Computed values

At the PBE level, TlCu2Se2 (I4/mmm) shows a total magnetic moment of 0.00 μB/formula unit. At the RPBE level, VAu2 (Cmcm) (remark: in its own antiferromagnetic order) shows a total magnetic moment of 0.00 μB/formula unit. At the PBE0 level, Ba2Sc2O5 (Pbam) shows a total magnetic moment of 0.00 μB/formula unit. At the r2SCAN+rVV10 level, MgZnSb2 (P42/mmc) shows a total magnetic moment of 0.00 μB/formula unit. According to r2SCAN+rVV10, Sn2GeTe3 (P3m1) has a total magnetic moment of 0.00 μB/formula unit. According to r2SCAN, In6Se2S5 (P-1) has a total magnetic moment of 0.00 μB/formula unit. At the r2SCAN+U+rVV10 level, TlMnCl3 (Imma) shows a total magnetic moment of 0.00 μB/formula unit. According to r2SCAN+U, CrWCl6 (R-3) has a total magnetic moment of 6.0 μB/formula unit.